Computed values

C paired with Si in Al27Ga9N36 was studied in VASP (PBE+U), where its level above the valence edge equals 0.7632 eV, its barrier to hole capture equals 0.0468 eV, its DLTS peak temperature equals 387 K and its radiative electron capture coefficient equals 3.09 10⁻¹³ cm³/s.
Within a test of r2SCAN+U's magnetic order (no splitting calculated), LiNiO2 (#12) is found to have a mean altermagnetic splitting in HSE06 of 0.000 eV.